| Formula | Space group | Functional | Result |
|---|---|---|---|
| Fe5PtPdNi | Imma | GGA-PBEsol | unit cell volume (Z = 4) 391.1 Å³ |
| CO2 | Pnma | PET-MAD-S 1.6+D3(BJ) (machine-learned potential) | unit cell volume (Z = 4) 170.7 Å³; volume per atom 14.23 Å³ |
| BaMgS2O8 | R-3 | MACE-MPA-0 (machine-learned potential) | cell volume V (hexagonal axes) 476.9 Å³; number of formula units Z 3; volume per atom 13.25 Å³ |
| YPtAs | P63mc | GGA-PBEsol | cell volume 118.1 Å³; number of formula units Z 2; volume per atom 19.68 Å³ |
| TiTaO4 | Cmmm | r2SCAN+rVV10 | unit cell volume (Z = 2) 133.7 Å³ |
| Cd3SnPb2As3Sb3 | Cm | r²SCAN | unit cell volume 781.0 Å³; number of atoms in the cell 24 |
| AuCd5 | P-62m | GGA-PBEsol | unit cell volume (6 atoms) 116.9 Å³; volume per atom 19.48 Å³ |
| Cs2SnCl4IBr | I4mm | r²SCAN | unit-cell volume (18 atoms) 637.8 Å³ |
| cesium tin(IV) iodide (Cs2SnI6) | Fm-3m | DFT-LDA | unit cell volume (Z = 4) 1435 Å³ |
| CuBe2GaSe4 | I-42m | r2SCAN+rVV10 | unit cell volume 307.4 Å³; number of atoms in the cell 16 |
| SrSc2TiS6 | Pnma | r²SCAN | cell volume V (Z = 8) 1729 Å³; volume per atom 21.61 Å³ |
| K2Cu3FeS4 | P42/nnm | r²SCAN | unit cell volume (20 atoms) 388.2 Å³ |
| RbPt3Bi2 | I4/mmm | r2SCAN+rVV10 | unit cell volume (Z = 2) 328.0 Å³ |
| Fe2NiPd | P4/nmm | PET-OMat-S (machine-learned potential) | cell volume V (Z = 2) 100.2 Å³; volume per atom 12.53 Å³ |
| WSiO4 | I41md | GGA-PBEsol | cell volume V 225.4 Å³; number of formula units Z 4; volume per atom 9.392 Å³ |
| Mg2RuIn3 | R-3m | HSE | volume of the unit cell (hexagonal axes) 377.7 Å³; number of formula units Z 3 |
| Cr2VO5 | P-1 | r2SCAN+U | unit cell volume (16 atoms) 160.3 Å³ |
| B1 magnesium oxide | - | r²SCAN | cell volume (8 atoms) 73.82 Å³ |
| Ca2MgSe3 | Immm | GGA-PBEsol | conventional cell volume (Z = 2) 284.4 Å³ |
| Cs3BS3 | R-3c | r2SCAN0 | volume of the conventional unit cell (hexagonal axes, 84 atoms) 3121 Å³; volume per atom 37.15 Å³ |
| Rb5NaSOTe | P4mm | mBEEF | cell volume V 385.8 Å³; number of formula units Z 1 |
| KAuPSe3 | C2/m | GGA-PBEsol | cell volume 629.6 Å³; number of formula units Z 4 |
| InB3Sb4 | Cm | r²SCAN | cell volume (16 atoms) 349.3 Å³; volume per atom 21.83 Å³ |
| C26H34N4O6S2 | P-1 | r2SCAN+rVV10 | volume of the conventional unit cell 653.0 Å³; number of formula units Z 1 |
| Y3ZnAlIn | I4/mmm | HSE | unit cell volume (24 atoms) 582.9 Å³ |
| Sr2Co3O8 | P-1 | r2SCAN+U | unit cell volume 156.4 Å³; number of formula units Z 1 |
| C2H4N2S2 | P21/c | vdW-DF2 | unit-cell volume 266.2 Å³; number of atoms in the cell 20 |
| ziesite (copper pyrovanadate) | - | r2SCAN+U | unit cell volume 587.4 Å³; number of atoms in the cell 44 |
| CaLaNi2As2 | P-3m1 | r²SCAN | unit cell volume 119.3 Å³; number of formula units Z 1; volume per atom 19.89 Å³ |
| NaMn3Fe4O12 | Im-3 | PBE+U | volume of the conventional unit cell 417.6 Å³; number of formula units Z 2 |
| Zr3O2N2F2 | P-3m1 | r²SCAN | cell volume V 103.8 Å³; number of atoms in the cell 9 |
| Ge6SSe4Te | P3m1 | PET-OMat-S (machine-learned potential) | unit cell volume (12 atoms) 290.3 Å³; volume per atom 24.19 Å³ |